Simulation summary

hybrid DFT (HSE06) gives BiGaAl₂Se₆ (C2/c) an optical dielectric constant of 6.19, a refractive index of 2.49, a Δn of 0.480, a below-bandgap Fresnel reflectance of 0.182 and a clamped-ion polarisability of 42.8 Å³ per formula unit.
hybrid DFT (HSE06) predicts that Ba2Nb2TeO10 (Pbca) has an optical dielectric constant of 3.64, a refractive index of 1.91, a Δn of 0.110, a below-bandgap Fresnel reflectance of 0.098 and a clamped-ion polarisability of 25.3 Å³ per formula unit.
HSE06, on the structure from r2SCAN gives YWMoO₆ (P312) an optical dielectric constant of 5.51.
hybrid DFT (HSE06) gives K2ZnO2 (Ibam) an optical dielectric constant of 2.91, a refractive index of 1.70, a Δn of 0.099, a below-bandgap Fresnel reflectance of 0.068 and a clamped-ion polarisability of 7.74 Å³ per formula unit.
DFT (r2SCAN) predicts that alpha-PrB₃O₆ has an optical dielectric constant of 3.14, an ionic dielectric constant of 5.03, a refractive index of 1.77, a Δn of 0.093, a below-bandgap Fresnel reflectance of 0.078 and a clamped-ion polarisability of 10.3 Å³ per formula unit.
hybrid DFT (HSE06) gives Ca(H₂PO₂)₂ (C2/c) an optical dielectric constant of 2.45, a refractive index of 1.57, a Δn of 0.041, a below-bandgap Fresnel reflectance of 0.049 and a clamped-ion polarisability of 10.5 Å³ per formula unit.
DFT (r2SCAN) predicts that Ca₂ZnMoO₆ (P2₁/c) has an optical dielectric constant of 5.03, an ionic dielectric constant of 28.3, a refractive index of 2.24, a Δn of 0.038, a below-bandgap Fresnel reflectance of 0.147 and a clamped-ion polarisability of 15.8 Å³ per formula unit.
r2SCAN+U and HSE06 predicts that SrLaMnTaO₆ (Pc) has an optical dielectric constant of 4.22, an ionic dielectric constant of 23.1, a refractive index of 2.05, a Δn of 0.023, a below-bandgap Fresnel reflectance of 0.119 and a clamped-ion polarisability of 16.4 Å³ per formula unit.
hybrid DFT (HSE06) gives MgHgCd₂Se₄ (I4̄2m) an optical dielectric constant of 6.10, a refractive index of 2.47, a Δn of 0.011, a below-bandgap Fresnel reflectance of 0.179 and a clamped-ion polarisability of 33.6 Å³ per formula unit.
r2SCAN and r2SCAN+rVV10 predicts that BiAlTe₃ (P2₁/m) has an optical dielectric constant of 10.4, an ionic dielectric constant of 13.9, a refractive index of 3.22, a Δn of 0.893, a below-bandgap Fresnel reflectance of 0.277 and a clamped-ion polarisability of 33.2 Å³ per formula unit.
DFT (r2SCAN) gives Ba₇Zr(BO₃)₆ (R3̄) an optical dielectric constant of 3.14, an ionic dielectric constant of 9.22, a refractive index of 1.77, a Δn of 0.016, a below-bandgap Fresnel reflectance of 0.078 and a clamped-ion polarisability of 48.1 Å³ per formula unit.
hybrid DFT (HSE06) predicts that ZnInAlTeSe₃ (P1) has an optical dielectric constant of 6.58, a refractive index of 2.57, a Δn of 0.071, a below-bandgap Fresnel reflectance of 0.193 and a clamped-ion polarisability of 29.2 Å³ per formula unit.
DFT (r2SCAN) predicts that WO₃ (Pnma) (remark: has imaginary modes) has an optical dielectric constant of 7.94, a refractive index of 2.82, a Δn of 0.042, a below-bandgap Fresnel reflectance of 0.227, a clamped-ion polarisability of 8.70 Å³ per formula unit and an ω_LO,max of 913 cm-1. Measurements on WO3 (P21/c) find an electronic permittivity of 5 (300 K), a refractive index of 2.5 (single crystal, 298 K, mean of principal indices, modified Chaulnes method) and a size of the birefringence of 0.42 (single crystal, 298 K, maximum birefringence, modified Chaulnes method).
hybrid DFT (HSE06) predicts that PbTi2O6 (C2/m) has an optical dielectric constant of 5.73, a refractive index of 2.39, a Δn of 0.163, a below-bandgap Fresnel reflectance of 0.169 and a clamped-ion polarisability of 15.8 Å³ per formula unit.
hybrid DFT (HSE06) predicts that SrMn₂CrF₈ (Cmmm) has an optical dielectric constant of 2.19, a refractive index of 1.48, a Δn of 0.039, a below-bandgap Fresnel reflectance of 0.037 and a clamped-ion polarisability of 11.9 Å³ per formula unit.
r2SCAN and r2SCAN+rVV10 gives full-Heusler Ba₂AuSb an optical dielectric constant of 15.3, an ionic dielectric constant of 10.6, a refractive index of 3.91, a Δn of 0.000, a below-bandgap Fresnel reflectance of 0.352 and a clamped-ion polarisability of 27.2 Å³ per formula unit.
r2SCAN and r2SCAN+rVV10 gives MgZnSe₂ (Pmn2₁) an optical dielectric constant of 5.19, an ionic dielectric constant of 2.72, a refractive index of 2.28, a Δn of 0.043, a below-bandgap Fresnel reflectance of 0.152 and a clamped-ion polarisability of 13.5 Å³ per formula unit.
DFT (r2SCAN) gives Ca3Al3TaSi2O14 (P321) an optical dielectric constant of 3.09, an ionic dielectric constant of 11.4, a refractive index of 1.76, a Δn of 0.037, a below-bandgap Fresnel reflectance of 0.075 and a clamped-ion polarisability of 26.8 Å³ per formula unit.
hybrid DFT (HSE06) predicts that In₄As₃P (P4̄3m) has an optical dielectric constant of 11.0, a refractive index of 3.31, a Δn of 0.000, a below-bandgap Fresnel reflectance of 0.288 and a clamped-ion polarisability of 40.3 Å³ per formula unit.
DFT (r2SCAN) predicts that Al₅As₃S₃ (Pmm2) has an optical dielectric constant of 6.05, an ionic dielectric constant of 2.57, a refractive index of 2.46, a Δn of 0.088, a below-bandgap Fresnel reflectance of 0.178 and a clamped-ion polarisability of 37.7 Å³ per formula unit.
hybrid DFT (HSE06) gives Ba2Y2O5 (C2/m) an optical dielectric constant of 3.69, a refractive index of 1.92, a Δn of 0.020, a below-bandgap Fresnel reflectance of 0.100 and a clamped-ion polarisability of 17.7 Å³ per formula unit.
hybrid DFT (HSE06) gives AlSbSe₃ (Cmc2₁) an optical dielectric constant of 8.13, a refractive index of 2.85, a Δn of 0.574, a below-bandgap Fresnel reflectance of 0.231 and a clamped-ion polarisability of 23.2 Å³ per formula unit.
r2SCAN+U and HSE06 gives Cs₂MnF₅ (P4/mmm) an optical dielectric constant of 2.09, an ionic dielectric constant of 3.54, a refractive index of 1.45, a Δn of 0.012, a below-bandgap Fresnel reflectance of 0.033 and a clamped-ion polarisability of 11.1 Å³ per formula unit.
hybrid DFT (HSE06) gives AgZnCrF₆ (P3̄1c) an optical dielectric constant of 2.36, a refractive index of 1.54, a Δn of 0.045, a below-bandgap Fresnel reflectance of 0.045 and a clamped-ion polarisability of 9.19 Å³ per formula unit.
r2SCAN and HSE06 predicts that Sr3O2(AsO4) (Cmc21) has an optical dielectric constant of 4.79, an ionic dielectric constant of 5.48, a refractive index of 2.19, a Δn of 1.305, a below-bandgap Fresnel reflectance of 0.139 and a clamped-ion polarisability of 22.2 Å³ per formula unit.
DFT (r2SCAN) predicts that HfZrO₄ (I4₁md) has an optical dielectric constant of 4.52, an ionic dielectric constant of 25.8, a refractive index of 2.13, a Δn of 0.127, a below-bandgap Fresnel reflectance of 0.130 and a clamped-ion polarisability of 9.83 Å³ per formula unit.
PBEsol+U gives NaEuAsS₄ (Ama2) an optical dielectric constant of 5.73, an ionic dielectric constant of 4.62, a refractive index of 2.39, a Δn of 0.013, a below-bandgap Fresnel reflectance of 0.169 and a clamped-ion polarisability of 24.2 Å³ per formula unit.
DFT (r2SCAN) predicts that Ba2YCu5S6 (C2/m) has an optical dielectric constant of 7.25, an ionic dielectric constant of 7.90, a refractive index of 2.69, a Δn of 0.150, a below-bandgap Fresnel reflectance of 0.210 and a clamped-ion polarisability of 45.5 Å³ per formula unit.
r2SCAN and r2SCAN+rVV10 predicts that K₂NaInAs₂ (Ibam) has an optical dielectric constant of 6.56, an ionic dielectric constant of 5.18, a refractive index of 2.56, a Δn of 0.428, a below-bandgap Fresnel reflectance of 0.192 and a clamped-ion polarisability of 26.7 Å³ per formula unit.
hybrid DFT (HSE06) gives NaSr₃Be₃(BO₃)₃F₄ (R3m) an optical dielectric constant of 2.43, a refractive index of 1.56, a Δn of 0.054, a below-bandgap Fresnel reflectance of 0.048 and a clamped-ion polarisability of 20.5 Å³ per formula unit.
DFT (r2SCAN) gives RbSbB₂O₆ (Pmn2₁) (remark: has imaginary modes) an optical dielectric constant of 2.78, a refractive index of 1.67, a Δn of 0.067, a below-bandgap Fresnel reflectance of 0.063, a clamped-ion polarisability of 11.9 Å³ per formula unit and an ω_LO,max of 1510 cm-1.
HSE06+D3 predicts that Bi₂MoO₆ (P2₁/c) (remark: D3 may have made this false) has an optical dielectric constant of 4.83.